Simulation summary

1. SrSi2 [P4/nmm]: r2SCAN volume of the unit cell 142.7 Å³, number of atoms in the cell 6
2. silver orthoarsenate (Ag$_3$AsO$_4$) [P-43n]: r2SCAN volume of the unit cell 232.0 Å³, number of formula units Z 2
3. Pt$_2$CuAl$_6$ [P-3m1]: PET-OMAD-S (machine-learned potential) volume of the unit cell (Z = 1) 149.9 Å³, volume per atom 16.65 Å³
4. Cs$_3$LiCl$_4$ [Amm2]: r2SCAN+rVV10 volume of the unit cell 538.1 Å³, number of atoms in the cell 16
5. V$_2$Ni$_3$Ge [P6$_3$/mmc]: r2SCAN volume of the unit cell 145.3 Å³, number of formula units Z 2, volume per atom 12.11 Å³
6. Na4ZnBi2 [R-3m]: HSE06 volume of the unit cell (hexagonal axes) 723.4 Å³, number of formula units Z 3
7. AlIn2N3 [Imm2]: r2SCAN volume of the unit cell (Z = 2) 164.1 Å³, volume per atom 13.67 Å³
8. Ba2CuB2O6 [R-3m]: MACE-MPA-0 (machine-learned potential) volume of the unit cell (hexagonal axes) 433.4 Å³, number of atoms in the cell 33
9. Mn$_2$SnGe [I4mm]: PBEsol volume of the unit cell 117.6 Å³, number of formula units Z 2
10. ThCr2Si2-type SrCo$_2$Si$_2$ [I4/mmm]: r2SCAN+rVV10 volume of the unit cell (10 atoms) 162.9 Å³, volume per atom 16.29 Å³
11. Ir7RhNi2 [P3m1]: PBEsol volume of the unit cell (Z = 1) 134.1 Å³, volume per atom 13.41 Å³
12. KCoInF$_6$ [Imma]: PBE+U volume of the unit cell 645.5 Å³, number of atoms in the cell 36